Calculated properties

* V2Al (space group I4/mcm, no. 140): PBEsol (remark: another spin order may be lower) magnetic moment 0.53 μB/formula unit
* HgCd4S5 (space group R3m): optB86b-vdW magnetic moment 0.00 μB/formula unit
* BaSr3Si2O8 (space group P21): r2SCAN magnetic moment 0.00 μB/formula unit
* Pt4Ni4Ga (space group I4/mmm, no. 139): GAM magnetic moment 3.11 μB/formula unit